crystal	space group	system	functional	remark	result
calcium ferrite-type magnesium aluminate	Pnma, no. 62	hole-type charge carriers	HSE06+SOC	-	highest power factor normalised by the relaxation time at 300 K 21 ×10¹⁰ W/(m K² s); highest power factor normalised by the relaxation time at 600 K 33 ×10¹⁰ W/(m K² s); highest power factor normalised by the relaxation time at 900 K 38 ×10¹⁰ W/(m K² s)
SnGa4Sb2Te	I-42m, no. 121	hole-type charge carriers	r2SCAN+SOC	The undoped crystal's own electrons and holes change the coefficient by 10 μV/K or more up to 10¹⁸ per cm³ at 600 K and up to 10¹⁹ at 900 K, and the second set's often at heavier doping and lower temperature too. Those values, of which some even have their sign reversed, hang on the gap, and on giving electrons and holes the same relaxation time. r2SCAN usually makes a gap too narrow. HSE06 gives these bands a gap of 0.63 eV	peak thermoelectric power factor per relaxation time at 300 K for a thermopower magnitude of 100 μV/K or more 4.3 ×10¹⁰ W/(m K² s); peak thermoelectric power factor per relaxation time at 600 K for a thermopower magnitude of 100 μV/K or more 15 ×10¹⁰ W/(m K² s); peak thermoelectric power factor per relaxation time at 900 K for a thermopower magnitude of 100 μV/K or more 36 ×10¹⁰ W/(m K² s)
C14H8Li2O4	P21/c	holes	r2SCAN+SOC	The holes are so heavy that they may hop rather than move in bands, which the calculation assumes	highest power factor normalised by the relaxation time at 300 K 3.5 ×10¹⁰ W/(m K² s); highest power factor normalised by the relaxation time at 600 K 2.9 ×10¹⁰ W/(m K² s); highest power factor normalised by the relaxation time at 900 K 2.6 ×10¹⁰ W/(m K² s)
antiperovskite InY3C	-	hole-type charge carriers	HSE06+SOC	-	highest power factor normalised by the relaxation time at 300 K 5.5 ×10¹⁰ W/(m K² s); highest power factor normalised by the relaxation time at 600 K 18 ×10¹⁰ W/(m K² s); highest power factor normalised by the relaxation time at 900 K 30 ×10¹⁰ W/(m K² s)
Sc3Cu2CsTe6	C2/m, no. 12	hole-type charge carriers	HSE06+SOC	-	peak thermoelectric power factor per relaxation time at 900 K for a thermopower magnitude of 100 μV/K or more 13 ×10¹⁰ W/(m K² s)
Y2CrO6	C2/c	electrons	r2SCAN+SOC	The electrons are so heavy that they may hop rather than move in bands, which the calculation assumes	highest power factor normalised by the relaxation time at 300 K 7.4 ×10¹⁰ W/(m K² s); highest power factor normalised by the relaxation time at 600 K 13 ×10¹⁰ W/(m K² s); highest power factor normalised by the relaxation time at 900 K 14 ×10¹⁰ W/(m K² s)
Mo2YCsO8	P2/c, no. 13	hole-type charge carriers	r2SCAN+SOC	-	highest power factor normalised by the relaxation time at 300 K 16 ×10¹⁰ W/(m K² s); highest power factor normalised by the relaxation time at 600 K 25 ×10¹⁰ W/(m K² s); highest power factor normalised by the relaxation time at 900 K 27 ×10¹⁰ W/(m K² s)
rhombohedral BaBiO3	R-3	electrons	HSE06+SOC	-	highest power factor normalised by the relaxation time at 300 K 6.8 ×10¹⁰ W/(m K² s); highest power factor normalised by the relaxation time at 600 K 20 ×10¹⁰ W/(m K² s); highest power factor normalised by the relaxation time at 900 K 39 ×10¹⁰ W/(m K² s)
Ho2O2S (holmium oxysulfide)	P-3m1, no. 164	free carriers (electrons)	r2SCAN+SOC	-	highest power factor normalised by the relaxation time at 300 K 6.6 ×10¹⁰ W/(m K² s); highest power factor normalised by the relaxation time at 600 K 20 ×10¹⁰ W/(m K² s); highest power factor normalised by the relaxation time at 900 K 39 ×10¹⁰ W/(m K² s)
AgSrAs	P6_3/mmc, no. 194	hole-type charge carriers	HSE06+SOC	-	highest power factor normalised by the relaxation time at 300 K 3.7 ×10¹⁰ W/(m K² s); highest power factor normalised by the relaxation time at 600 K 12 ×10¹⁰ W/(m K² s); highest power factor normalised by the relaxation time at 900 K 23 ×10¹⁰ W/(m K² s)
ilmenite-type ZnSiO3	R-3	holes	HSE06+SOC	-	highest power factor normalised by the relaxation time at 300 K 29 ×10¹⁰ W/(m K² s); highest power factor normalised by the relaxation time at 600 K 56 ×10¹⁰ W/(m K² s); highest power factor normalised by the relaxation time at 900 K 65 ×10¹⁰ W/(m K² s)
CaP (calcium monophosphide)	P-62m, no. 189	hole-type charge carriers	HSE06+SOC	-	highest power factor normalised by the relaxation time at 300 K 5.7 ×10¹⁰ W/(m K² s); highest power factor normalised by the relaxation time at 600 K 16 ×10¹⁰ W/(m K² s); highest power factor normalised by the relaxation time at 900 K 28 ×10¹⁰ W/(m K² s)